We ran r2SCAN+U+rVV10 on Cl2 N1 Ni1 (C2/m, #12) and found that its average volume per atom is 23 Å³/atom.

When N1 O5 V1 (P4/nmm, #129) is calculated with SevenNet-0+D3(BJ) (machine-learned potential), the bulk modulus K is 82 GPa.

We ran r2SCAN+rVV10 on Au2 Br6 Tc1 (C2/c, #15) and found that its total magnetic moment per atom is 0.0 Bohr magnetons per atom.

We ran r2SCAN+rVV10 on Cu(110) covered by ErMg(110), coincidence cell 4 and found that its separation work is 2.84 J/m2, its shortest interfacial contact distance is 2.51 Å and its contact potential difference (CPD) is -0.752 eV.

We ran HSE06 on the Zr–Ca complex (Zr(Al)–Ca(Al)) in aluminium nitride and found that its pairing energy for (Ca(Al)–Zr(Al))⁺² formed from Ca(Al)⁺¹ + Zr(Al)⁺¹ (positive if bound) is -0.11 eV, its pairing energy for (Ca(Al)–Zr(Al))⁺¹ formed from Ca(Al)⁰ + Zr(Al)⁺¹ (positive if bound) is 0.22 eV, its pairing energy for (Ca(Al)–Zr(Al))⁰ formed from Ca(Al)⁻¹ + Zr(Al)⁺¹ (positive if bound) is 0.61 eV and its pairing energy for (Ca(Al)–Zr(Al))⁻¹ formed from Ca(Al)⁻¹ + Zr(Al)⁰ (positive if bound) is 0.11 eV.

We ran PBEsol on lithium hexafluoroplumbate(IV) (P3̄1m, #162) and found that its average volume per atom is 11 Å³/atom.

When ThOsH6 (R-3m) is calculated with SevenNet-l3i5 (machine-learned potential), the minimum optical phonon frequency ω_min at the Γ point (imaginary modes negative) is -106.6 cm-1.

We ran r2SCAN+rVV10 on Ba1 Bi1 P1 (Cmcm, #63) and found that its bare intraband plasma frequency ħω_p is 5.51 eV, its minimum unscreened plasma energy over polarizations is 0.67 eV, its lowest plasmon energy ħω_pl is 11.54 eV, its quasi-static Q_LSPR (−ε1/ε2) at 633 nm is 1.8 and its absorptance averaged over the solar spectrum in the opaque limit is 38 %.

We ran HSE06 on C2 Cl4 N3 P1 (Cmcm, #63) and found that its theoretical energy gap is 4.8 eV.

When C14H14N2O6Sn (C2/c) is calculated with r2SCAN+rVV10, the electric field gradient (EFG) Vzz at nitrogen nuclei is -7.61 ×10²¹ V/m², the EFG asymmetry parameter η at the N site is 0.23, the magnitude of the N quadrupole coupling constant is 3.76 MHz, the highest pure quadrupole resonance frequency of nitrogen is 3.04 MHz, the electric field gradient (EFG) Vzz at tin nuclei is -48.6 ×10²¹ V/m² and the EFG asymmetry parameter η at the Sn site is 0.08.

We ran r²SCAN on ZrV2CrC4 (R3m) (on the lattice of ZrNb2CrC4) (remark: doubtful) and found that its total magnetic moment per atom is 0.3 Bohr magnetons per atom.

We ran r2SCAN with HSE06 band edges on N incorporated on the O sublattice in Ba2 Ca1 O6 Pd3 (Fmmm, #69) (16m site (0, 0.12, 0.19), most favorable growth conditions for the defect) and found that its formation energy in the 0 charge state with the Fermi level at the valence band maximum is 3.01 eV and its formation energy in the -1 charge state with the Fermi level at the valence band maximum is 4.47 eV.